First-principles data

Compound; Symmetry; Method; Result
CdMoN2; P6_3mc, hexagonal; r2SCAN+rVV10; "unit cell volume 94.48 Å³; number of formula units Z 2"
bismuth sesquioxide; P31c, trigonal; MACE-MPA-0 (machine-learned potential); cell volume (20 atoms) 341.6 Å³
GaBPAs; R3m, rhombohedral; WC; conventional cell volume (hexagonal axes, Z = 3) 205.2 Å³
Mg2Ga; P63/mmc; GGA-PBEsol; "cell volume (6 atoms) 121.8 Å³; volume per atom 20.30 Å³"
rock-salt calcium polonide; -; r²SCAN; "unit cell volume 280.1 Å³; number of atoms in the cell 8; volume per atom 35.01 Å³"
RuOs2P12; P-1; r²SCAN; conventional cell volume (15 atoms) 234.2 Å³
PdNiSi4; R-3m, rhombohedral; MACE-MPA-0 (machine-learned potential); volume of the conventional unit cell (hexagonal axes, Z = 6) 536.6 Å³
zircon (ZrSiO4); -; SCAN; cell volume (Z = 4) 261.8 Å³